Simulation summary

According to r2SCAN+rVV10, monoclinic Ba2In2Bi2P [#12] has a shortest In–P distance of 2.59 Å, a shortest Ba–P distance of 3.14 Å and a shortest In–Bi distance of 3.16 Å. According to AK13, trigonal PbAg2Se2 [#164] (remark: doubtful) has a directionally averaged hole effective mass (harmonic mean) of 0.964 m0. According to r2SCAN+U+rVV10, trigonal TlPbCrCl6 [#149] has an electron effective mass in the ab plane of 4.0 m0 and a c-axis electron effective mass of 3.6 m0. According to HSE06+SOC, 2H-tungsten ditelluride has a thermoelectric power of the undoped crystal at 600 K with density-of-states scattering of 424 uV/K and a thermoelectric power of the undoped crystal at 900 K with density-of-states scattering of 276 uV/K. At the r2SCAN level, orthorhombic Zr3SnC [#63] shows an average volume per atom of 19.0 Å³ per atom. At the BSE on r2SCAN level, monoclinic (OF2)(CF4) [#4] shows a X-ray linear dichroism (XLD) at the oxygen K edge of 13.46 Mb and a BSE core-exciton binding energy of the first O K-edge peak of 10 eV. At the r2SCAN level, orthorhombic Y2NiPtAl4 [#38] shows a stiffness matrix element C11 of 167 GPa, a stiffness matrix element C12 of 95.1 GPa, a stiffness matrix element C13 of 47.1 GPa, a stiffness matrix element C22 of 195 GPa, a stiffness matrix element C23 of 64.6 GPa and a stiffness matrix element C33 of 149 GPa. According to PBEsol, tetragonal MgPd4Pt4 [#139] (using the MgPd4Au4 cell parameters) has a calculated band gap E_g of 0.00 eV. According to r2SCAN with HSE06 band edges, a boron atom occupying a silicon lattice site in sillimanite (Al2SiO5) (Δμ at the growth limit of lowest defect ΔH_f) (remark: further charges may be stable) has a formation energy with the Fermi level at midgap of 0.72 eV. According to r2SCAN, tetragonal Nb2Pd9Au [#123] has a ρλ product along the least favorable axis of 64.2 ×10⁻¹⁶ Ω m². At the G0W0@r2SCAN, plus r2SCAN's shift by spin-orbit coupling level, triclinic Cs2In2(Te4O10)(TeO3)2 [#2] (structure relaxed at the r²SCAN level) shows a calculated minimum direct band gap of 5.24 eV. At the r2SCAN+rVV10 level, P63/mmc NiSb(10-11) on P4/nmm AgLaOS(102) shows a closest atomic contact across the interface of 2.04 Å and a dipole-induced potential shift at the interface of 1.07 eV.